{"compound": "MnNdGeH", "space_group": "P4/nmm", "method": "DFT (r2SCAN)", "E_hull [meV per atom]": 0.0, "Fermi-level density of states [per eV per atom]": 0.03, "unenhanced Sommerfeld coefficient γ [mJ/(mol K²)]": 0.28, "calculated density [g cm⁻³]": 6.78, "total magnetization excluding 4f moments [μB per formula unit]": 0.00}
{"compound": "Mn3O5", "space_group": "P-1", "method": "r2SCAN+U", "E_hull [meV per atom]": 38, "Fermi-level density of states [per eV per atom]": 0.24, "unenhanced Sommerfeld coefficient γ [mJ/(mol K²)]": 4.56, "calculated density [g cm⁻³]": 4.91}
{"compound": "BiZr5", "space_group": "Cmmm", "method": "DFT (r2SCAN)", "E_hull [meV per atom]": 54, "cohesive energy [eV per atom]": 5.28, "Fermi-level density of states [per eV per atom]": 0.99, "unenhanced Sommerfeld coefficient γ [mJ/(mol K²)]": 13.98, "calculated density [g cm⁻³]": 7.89, "formation energy with SOC [eV per atom]": -0.142}
{"compound": "HgNaI", "space_group": "I4/mmm", "method": "r2SCAN+rVV10", "E_hull [meV per atom]": 103, "cohesive energy [eV per atom]": 1.99, "Fermi-level density of states [per eV per atom]": 0.06, "unenhanced Sommerfeld coefficient γ [mJ/(mol K²)]": 0.45, "calculated density [g cm⁻³]": 6.16, "formation energy with SOC [eV per atom]": -0.856}
{"compound": "Ba2PdIn3", "space_group": "Cm", "method": "DFT (r2SCAN)", "E_hull [meV per atom]": 37, "cohesive energy [eV per atom]": 3.20, "Fermi-level density of states [per eV per atom]": 0.28, "unenhanced Sommerfeld coefficient γ [mJ/(mol K²)]": 4.02, "calculated density [g cm⁻³]": 6.47}
{"compound": "Ga6RuSr", "space_group": "P4/mmm", "method": "DFT (r2SCAN)", "E_hull [meV per atom]": 116, "cohesive energy [eV per atom]": 3.49, "Fermi-level density of states [per eV per atom]": 0.40, "unenhanced Sommerfeld coefficient γ [mJ/(mol K²)]": 7.52, "calculated density [g cm⁻³]": 6.55}
{"compound": "AlFeMnTi", "space_group": "F-43m", "method": "DFT (r2SCAN)", "E_hull [meV per atom]": 5, "cohesive energy [eV per atom]": 4.35, "Fermi-level density of states [per eV per atom]": 0.43, "unenhanced Sommerfeld coefficient γ [mJ/(mol K²)]": 4.00, "calculated density [g cm⁻³]": 5.60}
{"compound": "Cr2WTa", "space_group": "Fm-3m", "method": "DFT (r2SCAN)", "E_hull [meV per atom]": 142, "cohesive energy [eV per atom]": 5.64, "Fermi-level density of states [per eV per atom]": 0.57, "unenhanced Sommerfeld coefficient γ [mJ/(mol K²)]": 5.40, "calculated density [g cm⁻³]": 13.81, "formation energy with SOC [eV per atom]": 0.084}
{"compound": "La2PtSn2", "space_group": "C2/m", "method": "DFT (r2SCAN)", "E_hull [meV per atom]": 16, "cohesive energy [eV per atom]": 5.06, "Fermi-level density of states [per eV per atom]": 0.62, "unenhanced Sommerfeld coefficient γ [mJ/(mol K²)]": 7.25, "calculated density [g cm⁻³]": 8.58, "formation energy with SOC [eV per atom]": -1.041}
{"compound": "Pd3CoLa6", "space_group": "P21/c", "method": "DFT (r2SCAN)", "E_hull [meV per atom]": 68, "cohesive energy [eV per atom]": 4.53, "Fermi-level density of states [per eV per atom]": 0.91, "unenhanced Sommerfeld coefficient γ [mJ/(mol K²)]": 21.4, "calculated density [g cm⁻³]": 6.85}
{"compound": "PtPdSr6", "space_group": "Amm2", "method": "r2SCAN+rVV10", "E_hull [meV per atom]": 19, "cohesive energy [eV per atom]": 3.20, "Fermi-level density of states [per eV per atom]": 0.44, "unenhanced Sommerfeld coefficient γ [mJ/(mol K²)]": 8.32, "calculated density [g cm⁻³]": 4.52, "formation energy with SOC [eV per atom]": -0.401}
{"compound": "BaCuP2", "space_group": "Cmcm", "method": "DFT (r2SCAN)", "E_hull [meV per atom]": 102, "cohesive energy [eV per atom]": 3.87, "Fermi-level density of states [per eV per atom]": 0.27, "unenhanced Sommerfeld coefficient γ [mJ/(mol K²)]": 2.56, "calculated density [g cm⁻³]": 5.33}
{"compound": "Cu4ScY2Si4", "space_group": "Immm", "method": "DFT (r2SCAN)", "E_hull [meV per atom]": 34, "cohesive energy [eV per atom]": 4.87, "Fermi-level density of states [per eV per atom]": 0.19, "unenhanced Sommerfeld coefficient γ [mJ/(mol K²)]": 5.1, "calculated density [g cm⁻³]": 5.50}
{"compound": "PdBiS", "space_group": "P213", "method": "DFT (r2SCAN)", "E_hull [meV per atom]": 0.0, "cohesive energy [eV per atom]": 3.51, "Fermi-level density of states [per eV per atom]": 0.34, "unenhanced Sommerfeld coefficient γ [mJ/(mol K²)]": 2.40, "calculated density [g cm⁻³]": 9.03, "formation energy with SOC [eV per atom]": -0.349}
{"compound": "Rh4Mn3Hf", "space_group": "Im-3m", "method": "DFT (r2SCAN)", "E_hull [meV per atom]": 9, "cohesive energy [eV per atom]": 5.38, "Fermi-level density of states [per eV per atom]": 0.49, "unenhanced Sommerfeld coefficient γ [mJ/(mol K²)]": 9.28, "calculated density [g cm⁻³]": 10.58, "formation energy with SOC [eV per atom]": -0.655}
{"compound": "NiCu2AsS4", "space_group": "I-42m", "method": "DFT (r2SCAN)", "E_hull [meV per atom]": 98, "cohesive energy [eV per atom]": 3.66, "Fermi-level density of states [per eV per atom]": 0.22, "unenhanced Sommerfeld coefficient γ [mJ/(mol K²)]": 4.24, "calculated density [g cm⁻³]": 4.49}
{"compound": "Sr2IrGe2", "space_group": "C2/m", "method": "DFT (r2SCAN)", "E_hull [meV per atom]": 49, "cohesive energy [eV per atom]": 4.35, "Fermi-level density of states [per eV per atom]": 0.51, "unenhanced Sommerfeld coefficient γ [mJ/(mol K²)]": 6.00, "calculated density [g cm⁻³]": 6.83, "formation energy with SOC [eV per atom]": -0.650}
{"compound": "ZnRh2Y6", "space_group": "Immm", "method": "DFT (r2SCAN)", "E_hull [meV per atom]": 18, "cohesive energy [eV per atom]": 4.64, "Fermi-level density of states [per eV per atom]": 0.76, "unenhanced Sommerfeld coefficient γ [mJ/(mol K²)]": 16.11, "calculated density [g cm⁻³]": 5.84}
{"compound": "Pt4Y2Ge3Si", "space_group": "P-4m2", "method": "DFT (r2SCAN)", "E_hull [meV per atom]": 20, "cohesive energy [eV per atom]": 5.71, "Fermi-level density of states [per eV per atom]": 0.46, "unenhanced Sommerfeld coefficient γ [mJ/(mol K²)]": 10.8, "calculated density [g cm⁻³]": 11.04, "formation energy with SOC [eV per atom]": -0.969}
{"compound": "Sc6AsTe3Se2", "space_group": "C2/m", "method": "DFT (r2SCAN)", "E_hull [meV per atom]": 42, "cohesive energy [eV per atom]": 4.79, "Fermi-level density of states [per eV per atom]": 0.49, "unenhanced Sommerfeld coefficient γ [mJ/(mol K²)]": 13.9, "calculated density [g cm⁻³]": 5.35, "formation energy with SOC [eV per atom]": -1.542}
{"compound": "Ir3BaGe2", "space_group": "P6/mmm", "method": "DFT (r2SCAN)", "E_hull [meV per atom]": 90, "cohesive energy [eV per atom]": 5.69, "Fermi-level density of states [per eV per atom]": 0.30, "unenhanced Sommerfeld coefficient γ [mJ/(mol K²)]": 4.32, "calculated density [g cm⁻³]": 12.93, "formation energy with SOC [eV per atom]": -0.468}
{"compound": "In4Y3La", "space_group": "Pmma", "method": "DFT (r2SCAN)", "E_hull [meV per atom]": 30, "cohesive energy [eV per atom]": 3.84, "Fermi-level density of states [per eV per atom]": 0.49, "unenhanced Sommerfeld coefficient γ [mJ/(mol K²)]": 9.20, "calculated density [g cm⁻³]": 6.54}
{"compound": "Nb10Si3B3", "space_group": "Fmm2", "method": "DFT (r2SCAN)", "E_hull [meV per atom]": 10, "cohesive energy [eV per atom]": 6.78, "Fermi-level density of states [per eV per atom]": 0.24, "unenhanced Sommerfeld coefficient γ [mJ/(mol K²)]": 9.1, "calculated density [g cm⁻³]": 7.39}
{"compound": "BiLa2Sb4", "space_group": "P-4m2", "method": "r2SCAN+rVV10", "E_hull [meV per atom]": 84, "cohesive energy [eV per atom]": 3.98, "Fermi-level density of states [per eV per atom]": 0.39, "unenhanced Sommerfeld coefficient γ [mJ/(mol K²)]": 6.37, "calculated density [g cm⁻³]": 7.13, "formation energy with SOC [eV per atom]": -0.810}